First-principles data

Q: What does r²SCAN+U give for Cs₂Cu₃VF₁₂ (No. 8)?
A: The electric field gradient V_zz at V is 10.5 ×10²¹ V/m², the asymmetry parameter of the electric field gradient at V is 0.45, the unsigned quadrupole coupling constant (QCC) of V is 13.1 MHz and the highest zero-field quadrupole resonance frequency of the V nuclei is 2.76 MHz.

Task: estimate the GGA-PBEsol result for NaCd₂InS₄ (No. 38).
Answer: median photon energy of the optical transitions 5.053 eV and E − E(I-42m ordering) 76.41 meV/atom